HSE predicts that orthorhombic ZrTi2Ir2RhIn3 [No. 38] has a conventional cell volume (18 atoms) of 312.8 Å³.